Task: estimate the hybrid DFT (HSE06) result for Ca9Lu2O12 (space group C2/m).
Answer: computed lowest direct bandgap 5.24 eV, crystal density 4.58 g/cm^3 and signed distance to the hull of all other phases (positive above) 37 meV/atom

Q: What does HSE06 + SOC give for free holes in CaB2C2 (space group I4/mcm)?
A: The maximum power factor divided by relaxation time at 300 K is 21 ×10¹⁰ W/(m K² s), the maximum power factor divided by relaxation time at 600 K is 75 ×10¹⁰ W/(m K² s) and the maximum power factor divided by relaxation time at 900 K is 130 ×10¹⁰ W/(m K² s).